Calculated properties

When CoIrTiGe (space group I-4m2) (+2% uniaxial strain along [001]) is calculated with PBEsol, the lowest q = 0 optical phonon frequency ν_opt (minus sign if imaginary) is 117.0 cm⁻¹.